Computed values

Formula	Space group	Functional	Result
Fe14CoGa	Cmmm	r²SCAN	nearest neighbours (Fe–Fe) 2.45 Å; nearest neighbours (Fe–Co) 2.47 Å; nearest neighbours (Fe–Ga) 2.48 Å
orthorhombic BaAg2GeS4	I222, orthorhombic	r²SCAN	nearest neighbours (Ge–S) 2.22 Å; nearest neighbours (Ag–S) 2.48 Å; nearest neighbours (Ba–S) 3.30 Å
orthorhombic Zr5V5Si6	Amm2, orthorhombic	r²SCAN	nearest neighbours (V–Si) 2.48 Å; nearest neighbours (V–V) 2.54 Å; nearest neighbours (Zr–Si) 2.62 Å
Mo2Cr3Fe	R-3m	r²SCAN	nearest neighbours (Cr–Cr) 2.35 Å; nearest neighbours (Cr–Fe) 2.43 Å; nearest neighbours (Mo–Fe) 2.77 Å